Calculated properties

compound, space group, functional, volume of the unit cell (Z = 4) [Å³]
BeS₂Zn, Pna2₁, r²SCAN+rVV10, 266.7